First-principles data

* L12 PuPd3 in Pm-3m: OFR2 (remark: doubtful: it includes the strain energy of another functional's geometry) formation energy from the elements -0.14 eV per atom
* Yb3GeO in Pnma: r2SCAN formation energy from the elements -1.72 eV per atom
* AgPd(IO3)3 in P-1: HSE06 (remark: it relaxed far from the starting structure) formation energy from the elements -0.21 eV per atom
* Ag5AuTe3 in C2/c: r2SCAN formation energy from the elements -0.03 eV per atom